First-principles data

At the r2SCAN with HSE06 band edges level, an oxygen interstitial in neodymium iodate [P2_1/c, #14] (at the chemical potentials of the host's decomposition phases) shows an energy of formation for net charge +2 with the electron chemical potential at the VBM of -1.12 eV, an energy of formation for net charge +1 with the electron chemical potential at the VBM of 0.17 eV, an energy of formation for net charge 0 with the electron chemical potential at the VBM of 1.60 eV, an energy of formation for net charge -1 with the electron chemical potential at the VBM of 4.30 eV and an energy of formation for net charge -2 with the electron chemical potential at the VBM of 6.41 eV.
According to r2SCAN with HSE06 band edges, the selenium vacancy in BiRuSe [P2_1/c, #14] (under the most favorable growth conditions for the defect) has an energy of formation for net charge -1 with the electron chemical potential at the VBM of 3.60 eV and an energy of formation for net charge -2 with the electron chemical potential at the VBM of 4.26 eV.
According to r2SCAN+rVV10 with HSE06 band edges, interstitial Ta in Ta6O13(TeO3)2 [P63/m] (in the growth that favours it most) (remark: further charges may be stable) has an energy of formation for net charge +5 with the electron chemical potential at the VBM of -8.00 eV.
At the r2SCAN with HSE06 band edges level, an iron substitutional on zinc in Sr2ZnS3 [Pnma, #62] (under the most favorable growth conditions for the defect) shows an energy of formation for net charge +1 with the electron chemical potential at the VBM of -1.45 eV, an energy of formation for net charge 0 with the electron chemical potential at the VBM of 0.01 eV and an energy of formation for net charge -1 with the electron chemical potential at the VBM of 2.79 eV.
At the r2SCAN with HSE06 band edges level, a strontium interstitial in SrCaSn [Pnma, #62] (under the most favorable growth conditions for the defect) (remark: further charges may be stable) shows an energy of formation for net charge 0 with the electron chemical potential at the VBM of 2.86 eV.
At the r2SCAN+rVV10 with HSE06 band edges level, O on Sb's site in CdAlSbTe [R3m] (in the growth that favours it most) shows an energy of formation for net charge +1 with the electron chemical potential at the VBM of 2.74 eV, an energy of formation for net charge 0 with the electron chemical potential at the VBM of 3.81 eV, an energy of formation for net charge -1 with the electron chemical potential at the VBM of 4.05 eV, an energy of formation for net charge -2 with the electron chemical potential at the VBM of 5.92 eV and an energy of formation for net charge -3 with the electron chemical potential at the VBM of 7.75 eV.
At the r2SCAN+rVV10 with HSE06 band edges level, the selenium vacancy in arsenic triselenide [C2/m, #12] (Wyckoff position 4i (0.47, 0, 0.71), at the chemical potential limit that most favours the defect) (remark: further charges may be stable) shows an energy of formation for net charge +2 with the electron chemical potential at the VBM of 0.17 eV, an energy of formation for net charge +1 with the electron chemical potential at the VBM of 0.83 eV and an energy of formation for net charge 0 with the electron chemical potential at the VBM of 1.20 eV.
According to r2SCAN with HSE06 band edges, a zinc-on-sulfur antisite defect in Y2ZnS4 [Pnma, #62] (Wyckoff 8d, x = 0.17, y = 0.52, z = 0.25, optimal growth conditions for forming this defect) (remark: further charges may be stable) has an energy of formation for net charge -2 with the electron chemical potential at the VBM of 9.81 eV.
According to r2SCAN+rVV10 with HSE06 band edges, an aluminum substitutional on germanium in CdIn2GeAs4 [I-42m, #121] (under the most favorable growth conditions for the defect) has an energy of formation for net charge +1 with the electron chemical potential at the VBM of 1.21 eV, an energy of formation for net charge 0 with the electron chemical potential at the VBM of 0.57 eV and an energy of formation for net charge -1 with the electron chemical potential at the VBM of 0.59 eV.
According to r2SCAN with HSE06 band edges, a fluorine interstitial in rhodium trifluoride [R-3c, #167] (under the most favorable growth conditions for the defect) has an energy of formation for net charge -1 with the electron chemical potential at the VBM of 4.55 eV.
According to r2SCAN with HSE06 band edges, a mercury-on-silver antisite defect in AgCuHgSiSe4 [I-4, #82] (under the most favorable growth conditions for the defect) (remark: further charges may be stable) has an energy of formation for net charge +1 with the electron chemical potential at the VBM of -0.49 eV and an energy of formation for net charge 0 with the electron chemical potential at the VBM of 0.35 eV.
At the r2SCAN+rVV10 with HSE06 band edges level, the aluminum vacancy in Ag2Al2Te3Se [C2, #5] (under the most favorable growth conditions for the defect) (remark: further charges may be stable) shows an energy of formation for net charge +3 with the electron chemical potential at the VBM of 2.33 eV, an energy of formation for net charge +2 with the electron chemical potential at the VBM of 2.31 eV, an energy of formation for net charge +1 with the electron chemical potential at the VBM of 2.10 eV, an energy of formation for net charge -1 with the electron chemical potential at the VBM of 2.63 eV and an energy of formation for net charge -3 with the electron chemical potential at the VBM of 4.91 eV.